Calculated properties

r²SCAN run on Ca3Ga8 in Immm finished: energy above hull = 4 meV/atom, cohesive energy = 3.15 eV/atom, states at Fermi level = 0.32 per eV per atom, unenhanced Sommerfeld coefficient = 8.2 mJ/(mol K²), density = 4.81 g/cm³
r²SCAN run on SrY3Ru in Pmma finished: energy above hull = 47 meV/atom, cohesive energy = 4.28 eV/atom, states at Fermi level = 0.76 per eV per atom, unenhanced Sommerfeld coefficient = 8.95 mJ/(mol K²), density = 4.62 g/cm³